DFT results

When electrons in wurtzite ZnS (P63mc) is calculated with r2SCAN+SOC, the Seebeck coefficient at 600 K and a carrier concentration of 1e+18 cm⁻³ is -379 μV/K and the Seebeck coefficient at 600 K and a carrier concentration of 1e+20 cm⁻³ is -61 μV/K. We ran r2SCAN+SOC on free carriers (electrons) in TiSnGeO6 (No. 163) and found that its Seebeck coefficient at 600 K and a carrier concentration of 1e+18 cm⁻³ is -653 μV/K, its Seebeck coefficient at 600 K and a carrier concentration of 1e+19 cm⁻³ is -455 μV/K, its Seebeck coefficient at 600 K and a carrier concentration of 1e+20 cm⁻³ is -262 μV/K and its Seebeck coefficient at 600 K and a carrier concentration of 1e+21 cm⁻³ is -102 μV/K. We ran r2SCAN+SOC on electrons in half-Heusler ScNiSb (F-43m) (remark: The undoped crystal's own electrons and holes change the coefficient by 10 μV/K or more up to 10¹⁸ per cm³ at 300 K, up to 10¹⁹ at 600 K and up to 10²⁰ at 900 K, and the second set's often at heavier doping and lower temperature too. Those values, of which some even have their sign reversed, hang on the gap, and on giving electrons and holes the same relaxation time. HSE06 gives these bands a gap of 0.35 eV) and found that its Seebeck coefficient at 600 K and a carrier concentration of 1e+18 cm⁻³ is 17 μV/K, its Seebeck coefficient at 600 K and a carrier concentration of 1e+19 cm⁻³ is -228 μV/K, its Seebeck coefficient at 600 K and a carrier concentration of 1e+20 cm⁻³ is -295 μV/K and its Seebeck coefficient at 600 K and a carrier concentration of 1e+21 cm⁻³ is -120 μV/K. When mobile holes (h⁺) in BiMg2InO6 (No. 146) is calculated with HSE06+SOC, the Seebeck coefficient at 600 K and a carrier concentration of 1e+18 cm⁻³ is 843 μV/K, the Seebeck coefficient at 600 K and a carrier concentration of 1e+19 cm⁻³ is 644 μV/K, the Seebeck coefficient at 600 K and a carrier concentration of 1e+20 cm⁻³ is 446 μV/K and the Seebeck coefficient at 600 K and a carrier concentration of 1e+21 cm⁻³ is 250 μV/K. We ran HSE06+SOC on electrons in Ca6Ge2O (Fm-3m) and found that its Seebeck coefficient at 600 K and a carrier concentration of 1e+18 cm⁻³ is -466 μV/K, its Seebeck coefficient at 600 K and a carrier concentration of 1e+19 cm⁻³ is -273 μV/K, its Seebeck coefficient at 600 K and a carrier concentration of 1e+20 cm⁻³ is -109 μV/K and its Seebeck coefficient at 600 K and a carrier concentration of 1e+21 cm⁻³ is -70 μV/K. We ran r2SCAN+SOC on mobile holes (h⁺) in MgInF3 (No. 12) and found that its Seebeck coefficient at 600 K and a carrier concentration of 1e+18 cm⁻³ is 740 μV/K, its Seebeck coefficient at 600 K and a carrier concentration of 1e+19 cm⁻³ is 541 μV/K, its Seebeck coefficient at 600 K and a carrier concentration of 1e+20 cm⁻³ is 344 μV/K and its Seebeck coefficient at 600 K and a carrier concentration of 1e+21 cm⁻³ is 153 μV/K. We ran HSE06+SOC on mobile holes (h⁺) in TaMnCoAl (No. 216) and found that its Seebeck coefficient at 600 K and a carrier concentration of 1e+18 cm⁻³ is 622 μV/K, its Seebeck coefficient at 600 K and a carrier concentration of 1e+19 cm⁻³ is 426 μV/K, its Seebeck coefficient at 600 K and a carrier concentration of 1e+20 cm⁻³ is 243 μV/K and its Seebeck coefficient at 600 K and a carrier concentration of 1e+21 cm⁻³ is 127 μV/K. When mobile holes (h⁺) in ScIn3S6 (No. 146) is calculated with r2SCAN+SOC, the Seebeck coefficient at 600 K and a carrier concentration of 1e+18 cm⁻³ is 751 μV/K, the Seebeck coefficient at 600 K and a carrier concentration of 1e+19 cm⁻³ is 553 μV/K, the Seebeck coefficient at 600 K and a carrier concentration of 1e+20 cm⁻³ is 356 μV/K and the Seebeck coefficient at 600 K and a carrier concentration of 1e+21 cm⁻³ is 173 μV/K. We ran HSE06+SOC on electrons in Ag2In2Se3S (C2) and found that its Seebeck coefficient at 600 K and a carrier concentration of 1e+18 cm⁻³ is -324 μV/K, its Seebeck coefficient at 600 K and a carrier concentration of 1e+19 cm⁻³ is -147 μV/K and its Seebeck coefficient at 600 K and a carrier concentration of 1e+20 cm⁻³ is -46 μV/K. We ran r2SCAN+SOC on holes in pseudowollastonite-type SrGeO3 (C2/c) and found that its Seebeck coefficient at 600 K and a carrier concentration of 1e+18 cm⁻³ is 774 μV/K, its Seebeck coefficient at 600 K and a carrier concentration of 1e+19 cm⁻³ is 575 μV/K, its Seebeck coefficient at 600 K and a carrier concentration of 1e+20 cm⁻³ is 377 μV/K and its Seebeck coefficient at 600 K and a carrier concentration of 1e+21 cm⁻³ is 180 μV/K. We ran HSE06+SOC on electrons in PdBr2 (C2/c) and found that its Seebeck coefficient at 600 K and a carrier concentration of 1e+18 cm⁻³ is -639 μV/K, its Seebeck coefficient at 600 K and a carrier concentration of 1e+19 cm⁻³ is -441 μV/K, its Seebeck coefficient at 600 K and a carrier concentration of 1e+20 cm⁻³ is -252 μV/K and its Seebeck coefficient at 600 K and a carrier concentration of 1e+21 cm⁻³ is -107 μV/K. When mobile holes (h⁺) in Ba2SrGa2As4 (No. 12) is calculated with r2SCAN+SOC (remark: The undoped crystal's own electrons and holes change the coefficient by 10 μV/K or more up to 10¹⁹ per cm³ at 300 K, up to 10²⁰ at 600 K and up to 10²⁰ at 900 K, and the second set's often at heavier doping and lower temperature too. Those values, of which some even have their sign reversed, hang on the gap, and on giving electrons and holes the same relaxation time. r2SCAN usually makes a gap too narrow. HSE06 gives these bands a gap of 0.44 eV), the Seebeck coefficient at 600 K and a carrier concentration of 1e+18 cm⁻³ is -80 μV/K, the Seebeck coefficient at 600 K and a carrier concentration of 1e+19 cm⁻³ is 7 μV/K, the Seebeck coefficient at 600 K and a carrier concentration of 1e+20 cm⁻³ is 200 μV/K and the Seebeck coefficient at 600 K and a carrier concentration of 1e+21 cm⁻³ is 71 μV/K. We ran HSE06+SOC on free carriers (electrons) in defect chalcopyrite mercury gallium selenide (No. 82) and found that its Seebeck coefficient at 600 K and a carrier concentration of 1e+18 cm⁻³ is -346 μV/K, its Seebeck coefficient at 600 K and a carrier concentration of 1e+19 cm⁻³ is -164 μV/K and its Seebeck coefficient at 600 K and a carrier concentration of 1e+20 cm⁻³ is -55 μV/K. We ran r2SCAN+SOC on electrons in Ba5Ta4O15 (P-3m1) and found that its Seebeck coefficient at 600 K and a carrier concentration of 1e+18 cm⁻³ is -642 μV/K, its Seebeck coefficient at 600 K and a carrier concentration of 1e+19 cm⁻³ is -444 μV/K, its Seebeck coefficient at 600 K and a carrier concentration of 1e+20 cm⁻³ is -254 μV/K and its Seebeck coefficient at 600 K and a carrier concentration of 1e+21 cm⁻³ is -114 μV/K. We ran r2SCAN+SOC on electrons in clinopyroxene ZnSiO3 (C2/c) and found that its Seebeck coefficient at 600 K and a carrier concentration of 1e+18 cm⁻³ is -474 μV/K, its Seebeck coefficient at 600 K and a carrier concentration of 1e+19 cm⁻³ is -279 μV/K and its Seebeck coefficient at 600 K and a carrier concentration of 1e+20 cm⁻³ is -110 μV/K. When mobile holes (h⁺) in IrSbAs (No. 14) is calculated with HSE06+SOC, the Seebeck coefficient at 600 K and a carrier concentration of 1e+18 cm⁻³ is 632 μV/K, the Seebeck coefficient at 600 K and a carrier concentration of 1e+19 cm⁻³ is 434 μV/K, the Seebeck coefficient at 600 K and a carrier concentration of 1e+20 cm⁻³ is 244 μV/K and the Seebeck coefficient at 600 K and a carrier concentration of 1e+21 cm⁻³ is 98 μV/K. We ran r2SCAN+SOC on free carriers (electrons) in YSc2In3Se6 (No. 12) (remark: The undoped crystal's own electrons and holes change the coefficient by 10 μV/K or more up to 10¹⁹ per cm³ at 600 K and up to 10²⁰ at 900 K, and the second set's often at heavier doping and lower temperature too. Those values, of which some even have their sign reversed, hang on the gap, and on giving electrons and holes the same relaxation time. r2SCAN usually makes a gap too narrow) and found that its Seebeck coefficient at 600 K and a carrier concentration of 1e+18 cm⁻³ is 21 μV/K, its Seebeck coefficient at 600 K and a carrier concentration of 1e+19 cm⁻³ is -493 μV/K, its Seebeck coefficient at 600 K and a carrier concentration of 1e+20 cm⁻³ is -334 μV/K and its Seebeck coefficient at 600 K and a carrier concentration of 1e+21 cm⁻³ is -146 μV/K. When free carriers (electrons) in SrGa2O4 (strontium gallate) (No. 14) is calculated with r2SCAN+SOC, the Seebeck coefficient at 600 K and a carrier concentration of 1e+18 cm⁻³ is -456 μV/K, the Seebeck coefficient at 600 K and a carrier concentration of 1e+19 cm⁻³ is -262 μV/K and the Seebeck coefficient at 600 K and a carrier concentration of 1e+20 cm⁻³ is -99 μV/K. When free carriers (electrons) in Na2TeO4 (sodium tellurate) (No. 60) is calculated with HSE06+SOC, the Seebeck coefficient at 600 K and a carrier concentration of 1e+18 cm⁻³ is -503 μV/K, the Seebeck coefficient at 600 K and a carrier concentration of 1e+19 cm⁻³ is -307 μV/K and the Seebeck coefficient at 600 K and a carrier concentration of 1e+20 cm⁻³ is -133 μV/K. We ran r2SCAN+SOC on free carriers (electrons) in RbH2PO2 (rubidium hypophosphite) (No. 62) and found that its Seebeck coefficient at 600 K and a carrier concentration of 1e+18 cm⁻³ is -681 μV/K, its Seebeck coefficient at 600 K and a carrier concentration of 1e+19 cm⁻³ is -483 μV/K, its Seebeck coefficient at 600 K and a carrier concentration of 1e+20 cm⁻³ is -287 μV/K and its Seebeck coefficient at 600 K and a carrier concentration of 1e+21 cm⁻³ is -111 μV/K. When mobile holes (h⁺) in K2CuVSe4 (No. 70) is calculated with r2SCAN+SOC (remark: The undoped crystal's own electrons and holes change the coefficient by 10 μV/K or more up to 10¹⁸ per cm³ at 900 K, and the second set's often at heavier doping and lower temperature too. Those values hang on the gap, and on giving electrons and holes the same relaxation time. r2SCAN usually makes a gap too narrow), the Seebeck coefficient at 600 K and a carrier concentration of 1e+18 cm⁻³ is 718 μV/K, the Seebeck coefficient at 600 K and a carrier concentration of 1e+19 cm⁻³ is 520 μV/K, the Seebeck coefficient at 600 K and a carrier concentration of 1e+20 cm⁻³ is 323 μV/K and the Seebeck coefficient at 600 K and a carrier concentration of 1e+21 cm⁻³ is 141 μV/K. When electrons in Sr5(AsO4)3F (P63/m) is calculated with HSE06+SOC, the Seebeck coefficient at 600 K and a carrier concentration of 1e+18 cm⁻³ is -479 μV/K, the Seebeck coefficient at 600 K and a carrier concentration of 1e+19 cm⁻³ is -284 μV/K and the Seebeck coefficient at 600 K and a carrier concentration of 1e+20 cm⁻³ is -114 μV/K. When mobile holes (h⁺) in Nb2Ru3Si2 (No. 160) is calculated with r2SCAN+SOC (remark: The undoped crystal's own electrons and holes change the coefficient by 10 μV/K or more up to 10¹⁸ per cm³ at 300 K, up to 10²⁰ at 600 K and up to 10²⁰ at 900 K, and the second set's often at heavier doping and lower temperature too. Those values, of which some even have their sign reversed, hang on the gap, and on giving electrons and holes the same relaxation time. HSE06 gives these bands a gap of 0.65 eV), the Seebeck coefficient at 600 K and a carrier concentration of 1e+18 cm⁻³ is -92 μV/K, the Seebeck coefficient at 600 K and a carrier concentration of 1e+19 cm⁻³ is 63 μV/K, the Seebeck coefficient at 600 K and a carrier concentration of 1e+20 cm⁻³ is 277 μV/K and the Seebeck coefficient at 600 K and a carrier concentration of 1e+21 cm⁻³ is 154 μV/K. We ran HSE06+SOC on mobile holes (h⁺) in HfAuIn (No. 216) and found that its Seebeck coefficient at 600 K and a carrier concentration of 1e+18 cm⁻³ is 29 μV/K, its Seebeck coefficient at 600 K and a carrier concentration of 1e+19 cm⁻³ is 432 μV/K, its Seebeck coefficient at 600 K and a carrier concentration of 1e+20 cm⁻³ is 261 μV/K and its Seebeck coefficient at 600 K and a carrier concentration of 1e+21 cm⁻³ is 94 μV/K.